## FrNpSe2 in P63/mmc
r2SCAN+rVV10 results
magnitude of the spin contribution to the neptunium magnetic moment in the presence of SOC: 3.62 μB

## FePd₆Sb in No. 123
r2SCAN results
magnitude of the spin contribution to the iron magnetic moment in the presence of SOC: 3.64 μB